Calculated properties

Calculations on IrTl2PO8 (space group Cmmm) with HSE06 (remark: doubtful: the run may have ended in a false, metastable or unconverged electronic or spin state; another spin order may be lower) yield a net magnetic moment of 1.96 μB per formula unit. Calculations on NaLi2YP2 (space group P-3m1) with r2SCAN+rVV10 yield a net magnetic moment of 0.00 μB per formula unit. Calculations on Ag6CuCrF12 (space group R-3) with r²SCAN (remark: another spin order may be lower) yield a net magnetic moment of 1.0 μB per formula unit. Calculations on IrSn2Te (space group P-3m1) with r2SCAN+rVV10 yield a net magnetic moment of 0.00 μB per formula unit. With r²SCAN, we obtain for Ti2Sn8O5 (space group P21) a net magnetic moment of 0.00 μB per formula unit. Calculations on Li3BaHoO4 (space group Pc) with r²SCAN (remark: 4f moments left out) yield a net magnetic moment of 0.00 μB per formula unit. Calculations on AgCu3SiS4 (space group P-43m) with PBE yield a net magnetic moment of 0.00 μB per formula unit. With r²SCAN, we obtain for TiGeF6 (space group R3) a net magnetic moment of 0.00 μB per formula unit. Calculations on CoPt3Ni2Cu2Al8 (space group I4mm) with r²SCAN (remark: another spin order may be lower) yield a net magnetic moment of 1.28 μB per formula unit. With r2SCAN+rVV10, we obtain for Cs2HgSiTe4 (space group Fddd) a net magnetic moment of 0.00 μB per formula unit. Calculations on VAu5BeSb3 (space group P4/mmm) with r2SCAN+rVV10 (remark: the magnetic order is undecided) yield a net magnetic moment of 0.00 μB per formula unit. Calculations on HfRhPd2 (space group P4/mmm) with r²SCAN yield a net magnetic moment of 0.00 μB per formula unit.